Computed values

Crystal & Symmetry & Functional & ΔE_hull [meV atom⁻¹] & Cohesive energy per atom [eV atom⁻¹] & Total DOS at the Fermi energy [per eV per atom] & Bare electronic specific heat coefficient γ [mJ/(mol K²)] & ρ_calc [g/cm³] & DFT+SOC formation energy [eV atom⁻¹] \\
\hline
NiPt2 & Cmcm, no. 63 & r²SCAN & 28 & 5.44 & 0.97 & 6.84 & 17.81 & -0.087 \\